DFT results

La5Pt2 (space group C2/c), (100) slab by r2SCAN meta-GGA → surface energy γ 0.82 J/m^2
PtBe (space group P4/mmm), (001) surface by r2SCAN meta-GGA → surface energy γ 1.68 J/m^2
V2Pd3 (space group Cmcm), (001) slab, d_slab = 4.3 Å by MS-B86bl (remark: doubtful: it includes the strain energy of another functional's geometry) → surface energy γ 1.75 J/m^2
ordered Mg0.8Cd0.2S (space group I-4m2), (100) slab by r2SCAN meta-GGA → surface energy γ 0.63 J/m^2